At the r2SCAN+rVV10 level, C11H18O3S2 in C2 shows a mean electron effective mass of 50.00 m_e.
According to HSE06+D3, C3BrN in P21/m (at 3 GPa) has a mean electron effective mass of 0.81 m_e.
At the r2SCAN level, Zn₃HgCdSe₅ in #44 (+2% equibiaxial strain in (001)) shows a mean electron effective mass of 0.09 m_e.
At the HSE06+D3 level, C₁₀H₆Se₂ in #2 shows a mean electron effective mass of 1.42 m_e.
According to r2SCAN+rVV10, KLaTe4 in P4/nbm has a mean electron effective mass of 0.53 m_e.
According to rSCAN, Hg₃CdS₄ in #215 (lattice fixed to that of MgHg₃S₄) has a mean electron effective mass of 0.04 m_e.
At the r2SCAN+U level, Cr₂YCaO₈ in #22 shows a mean electron effective mass of 3.90 m_e.
According to PBEsol, ZnPb₅Se₆ in #12 (+1% uniaxial deformation along [001]) has a mean electron effective mass of 0.15 m_e.
At the r2SCAN+rVV10 level, UPdCsS₃ in #63 shows a mean electron effective mass of 6.80 m_e.
According to r2SCAN+rVV10, Rb2SrCeS4 in P2/m has a mean electron effective mass of 30.00 m_e.
According to r2SCAN+U, VMnLiO₄ in #63 has a mean electron effective mass of 6.80 m_e.
According to r2SCAN, Zr₂SrBaO₆ in #65 has a mean electron effective mass of 0.55 m_e.
At the r2SCAN level, CaCeN2 in I41/amd shows a mean electron effective mass of 16.00 m_e.
According to r2SCAN, Dy₃SmNa₄S₈ in #166 has a mean electron effective mass of 0.59 m_e.
According to r2SCAN, Ir₂CuBa₄O₉ in #1 has a mean electron effective mass of 3.20 m_e.
At the r2SCAN level, Nb12MoO33 in P1 shows a mean electron effective mass of 0.94 m_e.